Computed values

Crystal; Symmetry; Method; Remark; Result
Y3TiO6; Cm; PBE; -; "cell volume V 281.0 Å³; number of formula units Z 2"
Ba2CaTeO6; Fm-3m; r²SCAN+rVV10; -; volume of the conventional unit cell (40 atoms) 588.0 Å³
Ca2AuIn3; Pmm2; r2SCAN; -; volume of the conventional unit cell (Z = 1) 153.2 Å³
Sr5Ca3Te8; R-3m; r²SCAN+rVV10; -; "unit cell volume (hexagonal axes) 1685 Å³; number of formula units Z 3"
TiWAgCu2; I4mm; MACE-MPA-0 (machine-learned potential); -; "unit-cell volume 149.1 Å³; number of formula units Z 2; volume per atom 14.91 Å³"
Mg2SnCdO4; P4/mmm; PBEsol; -; unit cell volume (8 atoms) 99.92 Å³
Ta3W3Ti2; Immm; EAM (force field); -; "cell volume 272.8 Å³; number of atoms in the cell 16; volume per atom 17.05 Å³"
Rh4InSn6; I-42m; r²SCAN+SOC; -; "cell volume V (Z = 2) 463.0 Å³; volume per atom 21.04 Å³"
Heusler Ru2MnSi; Fm-3m; PBE0; -; "unit cell volume 204.0 Å³; number of atoms in the cell 16"
C14 Laves phase ScTc2; P63/mmc; r2SCAN; -; conventional cell volume (Z = 4) 201.1 Å³
S; Cmcm; BLYP+D3(BJ); doubtful: it relaxed to a cell whose proportions differ from the given one's by over 8%; "unit-cell volume 185.1 Å³; number of atoms in the cell 8"
SiTe2; Pa-3; PET-OMAD-S (machine-learned potential); -; "cell volume 306.5 Å³; number of formula units Z 4"
MnFeGa; P63/mmc; r2SCAN; -; "conventional cell volume 79.14 Å³; number of atoms in the cell 6; volume per atom 13.19 Å³"
PbZrO3; I4/m; HSEsol; -; "conventional cell volume 675.2 Å³; number of formula units Z 8; volume per atom 16.88 Å³"
NiGe2O5; P-1; r²SCAN+U; -; cell volume (16 atoms) 161.0 Å³
Mg2TlAl; F-43m; r2SCAN; -; "unit cell volume (16 atoms) 357.3 Å³; volume per atom 22.33 Å³"